We ran SevenNet-0 (machine-learned potential) on V4SnC2Se [P-6m2, No. 187] and found that its cell volume V is 102.7 Å³ and its number of formula units Z is 1.
When Bi2SSeTe [R3m] is calculated with PET-MAD-S 1.6+D3(BJ) (machine-learned potential), the cell volume V (hexagonal axes, Z = 3) is 441.6 Å³.
We ran HSE on MnTe [I-4m2, No. 119] and found that its cell volume V is 129.8 Å³, its number of atoms in the cell is 4 and its volume per atom is 32.44 Å³.
When MgAl2PbO6 [R3, No. 146] is calculated with MACE-MPA-0 (machine-learned potential), the cell volume V (hexagonal axes) is 313.4 Å³ and the number of atoms in the cell is 30.
We ran PET-MAD-S 1.6 (machine-learned potential) on MgVPO6 [Cm] and found that its cell volume V is 211.6 Å³, its number of atoms in the cell is 18 and its volume per atom is 11.76 Å³.
We ran SevenNet-0+D3(BJ) (machine-learned potential) on C5H5N3O [P-1, No. 2] (remark: doubtful: it relaxed to a cell whose proportions differ from the given one's by over 8%) and found that its cell volume V is 278.0 Å³ and its number of atoms in the cell is 28.
When Mn2FeIn [F-43m] is calculated with HSE (remark: not the ground state; doubtful), the cell volume V is 276.7 Å³ and the number of formula units Z is 4.
We ran r²SCAN on Ni8Pt [P-3m1, No. 164] and found that its cell volume V (9 atoms) is 101.9 Å³.